First-principles data

According to r2SCAN+rVV10, O6 Po1 Ti2 [P3̄1m] has an energy of formation of -2.6 eV/atom.

According to r2SCAN+D4, Ga2 Se5 [P2₁] has an energy of formation of -0.5 eV/atom.

At the G₀W₀@r2SCAN level, LiPO3 [Pbcm] (start: r²SCAN) shows a least direct gap by G0W0 from r2SCAN of 10.02 eV and an excess of the least direct gap over the band gap by G0W0 from r2SCAN of 0.18 eV.

According to r2SCAN+U, In4 Mn2 O9 [Cm] has a density of 6.47 g/cm³.